Simulation summary

| Formula | Symmetry | System | Functional | Remark | Result |
|---|---|---|---|---|---|
| ilmenite cadmium metastannate | R-3 | wavelength: 355, thickness: 2000, diameter: 80, bias: 5, gap: HSE06, bands: semilocal, shift: -0.7 | a photodiode's simulation (drift-diffusion from r²SCAN and HSE06, with an input set by hand) | with an input set by hand | PD bandwidth 8.38 GHz; quantum efficiency at a wavelength of 355 nm 100 %; bandwidth-efficiency product 8.38 GHz; photodiode saturation current density 626.5 A/cm² |
| monoclinic Na2Mg2(SO4)3 | C2/c | - | a photodiode's simulation (drift-diffusion, with HSE06's gap and AMSET on r²SCAN's bands) | for evenly absorbed light, since the calculation absorbs none | PD bandwidth 0.93 GHz; photodiode saturation current density 272.5 A/cm² |